Computed values

crystal & space group & case & theory & remark & surface energy [J/m²] \\
\hline
Al$_{2}$Nb$_{3}$N(110) & #213 & terminated by 2 Nb, with 2 Al beneath & r2SCAN & - & 2.31 \\
ilmenite-type LiAsO$_{3}$(0001) & - & - & r2SCAN & - & 0.29 \\
VCr$_{3}$AlS$_{8}$(11-20) & #160 & terminated by half a plane of Cr$_{2}$S$_{4}$, with AlCrVS$_{4}$ beneath & r2SCAN & - & 0.79 \\
VRhTe$_{2}$(001) & #11 & - & r2SCAN+rVV10 & - & 0.75 \\
ScGd$_{3}$O$_{6}$(221) & #36 & - & r2SCAN+rVV10 & - & 1.33 \\
HfCu$_{2}$Tl$_{2}$Se$_{4}$(010) & #12 & 7.7 Å film & r2SCAN+rVV10+SOC & doubtful: it includes the strain energy of another functional's geometry & 0.54 \\
MgNiB$_{2}$O$_{6}$(2-1-16) & #148 & no spin & r2SCAN+U & - & 1.47 \\
InLaO(100) & #129 & terminated by half a plane of InLaO, with InLaO beneath & r2SCAN & - & 0.71 \\